DFT results

compound	space group	theory	result
SnHgS$_2$	R$\bar{3}$m	hybrid DFT (HSE06)	unit cell volume (hexagonal axes, 12 atoms) 339.8 Å³
Pb$_5$ZnS$_5$Se	P2	DFT-PBEsol	unit cell volume 307.4 Å³; number of formula units Z 1
Rb$_2$GeBr$_4$	I4/mmm	r2SCAN+rVV10	unit cell volume (14 atoms) 499.2 Å³
Zn$_2$SnGeN$_4$	Pc	hybrid DFT (HSE06)	unit cell volume 198.1 Å³; number of formula units Z 2
YPt$_2$GaGe	P4/nmm	DFT (r2SCAN)	unit cell volume (10 atoms) 183.0 Å³; volume per atom 18.30 Å³
scheelite-type YVO$_4$	-	DFT (LDA)	unit cell volume (24 atoms) 270.6 Å³; volume per atom 11.27 Å³
Na3CoH6	Fm-3m	DFT (r2SCAN)	unit cell volume 389.6 Å³; number of atoms in the cell 40
LiCo$_6$In$_3$Sb$_3$	P$\bar{6}$m2	SevenNet-0 (machine-learned potential)	unit cell volume (Z = 1) 208.6 Å³; volume per atom 16.05 Å³